| compound | symmetry | method | remark | result |
|---|---|---|---|---|
| BaSrZr2O6 | No. 160 | PBE | - | conventional cell volume (hexagonal axes, 30 atoms) 443.6 Å³ |
| NbMoBe4 | No. 164 | r2SCAN | - | unit cell volume 131.6 Å³; number of formula units Z 2 |
| CuSn2 | Fm-3m | OFR2 | - | unit cell volume 260.4 Å³; number of formula units Z 4; volume per atom 21.70 Å³ |
| Rb3KBr4 | No. 65 | r²SCAN+rVV10 | - | conventional cell volume 621.6 Å³; number of formula units Z 2; volume per atom 38.85 Å³ |
| Cs3TlV2O6F2 | No. 164 | r²SCAN+rVV10 | - | conventional cell volume 288.3 Å³; number of atoms in the cell 14 |
| LaBC | I4mm | LDA+SOC | - | unit cell volume (Z = 2) 105.1 Å³ |
| delafossite copper indium oxide | No. 166 | PBE | - | unit cell volume (hexagonal axes, Z = 3) 173.4 Å³ |
| FeNiGa2 | P4/mmm | r2SCAN | - | unit cell volume 48.96 Å³; number of formula units Z 1 |
| Rh2AgCu3 | No. 123 | HSE06 | doubtful | unit-cell volume (6 atoms) 82.08 Å³; volume per atom 13.68 Å³ |
| PbMg2IBr5 | No. 6 | PBE+D3(BJ) | - | volume of the conventional unit cell (18 atoms) 547.6 Å³; volume per atom 30.42 Å³ |
| LuNbO4 | P-4m2 | PBE | - | unit cell volume (Z = 1) 68.87 Å³ |
| Ra2YAsO6 | Fm-3m | r2SCAN | - | unit cell volume 572.2 Å³; number of atoms in the cell 40; volume per atom 14.30 Å³ |